Compound & Symmetry & Method & Remark & Result \\
\hline
ordered ZnTe$_{0.5}$Se$_{0.5}$ & P$\bar{4}$m2, no. 115 & vdW-DF-cx & - & unit cell volume (4 atoms) 104.9 Å³ \\
Zr$_2$Ti$_2$CrN$_5$ & I4mm, no. 107 & DFT (PBEsol) & not the ground state & unit-cell volume (Z = 2) 206.3 Å³; volume per atom 10.32 Å³ \\
V$_5$CuSi$_2$ & P$\bar{4}$m2, no. 115 & DFT (PBEsol) & - & unit cell volume (8 atoms) 99.41 Å³ \\
K2CrH5 & P4/mmm & HSE06 hybrid DFT & not the ground state & unit cell volume 129.3 Å³; number of formula units Z 1; volume per atom 16.16 Å³ \\
K$_5$Np$_2$F$_{12}$ & P$\bar{1}$, no. 2 & r²SCAN+U & - & volume of the unit cell 346.0 Å³; number of formula units Z 1; volume per atom 18.21 Å³ \\
LaGaAl$_2$O$_6$ & P$\bar{1}$, no. 2 & HSE06 hybrid DFT & - & cell volume (Z = 2) 245.2 Å³ \\
alpha-quartz SiO2 & P3221 & PBEsol+U & - & volume of the conventional unit cell (Z = 3) 108.1 Å³ \\
TiCoB3 & Cmcm & r²SCAN+rVV10 & - & conventional cell volume (20 atoms) 162.6 Å³; volume per atom 8.128 Å³ \\
grattarolaite (Fe$_3$PO$_7$) & - & MACE-MPA-0 (machine-learned potential) & not the ground state & unit cell volume (hexagonal axes) 407.2 Å³; number of formula units Z 3 \\
ErBi$_2$O$_4$I & P4/mmm, no. 123 & r2SCAN meta-GGA & - & cell volume V (Z = 1) 146.2 Å³ \\
CaNi$_2$P$_2$ & I4/mmm, no. 139 & DFT (PBE) & - & volume of the unit cell (10 atoms) 143.4 Å³ \\
Ca2TiNbO6 & P4/mmm & DFT (PBE) & - & unit-cell volume 124.1 Å³; number of formula units Z 1 \\